Computed values

| Crystal | Symmetry | Method | Remark | Net moment per formula unit [μB] |
|---|---|---|---|---|
| TiTa3N4 | Pm-3m, no. 221 | DFT (r2SCAN) | - | 0.00 |
| Tm3Sb | P42/n, no. 86 | DFT (PBEsol) | 4f moments left out | 0.00 |
| LaFeGa6 | P4/mmm, no. 123 | DFT (r2SCAN) | - | 0.00 |
| alpha-Mg3N2 | - | DFT (r2SCAN) | - | 0.00 |